Computed values

CsGa<sub>4</sub>Rb<sub>3</sub>S<sub>8</sub> (C2, no. 5) by DFT (PBE) -> unit-cell volume 998.2 Å³, number of atoms in the cell 32
NbOSb (P4/nmm, no. 129) by DFT (r2SCAN) -> unit cell volume (Z = 2) 114.2 Å³
hexagonal Mg<sub>2</sub>Ni by PET-OMat-S (machine-learned potential) -> unit-cell volume (18 atoms) 305.6 Å³, volume per atom 16.98 Å³
AuGe<sub>2</sub> (Fm-3m, no. 225) by DFT (PBEsol) -> conventional cell volume 238.2 Å³, number of atoms in the cell 12
MoN<sub>6</sub>Ti<sub>5</sub> (C2/m, no. 12) by DFT (PBEsol) -> volume of the conventional unit cell (Z = 2) 225.3 Å³
InS (P63/mmc) by PBE+D3(BJ) -> volume of the conventional unit cell (8 atoms) 209.0 Å³
AsCoCr (P-62m, no. 189) by DFT (r2SCAN) -> unit cell volume (9 atoms) 119.6 Å³
K<sub>2</sub>PaScTe<sub>4</sub> (P2/m, no. 10) by r2SCAN+rVV10 -> cell volume V (Z = 1) 270.2 Å³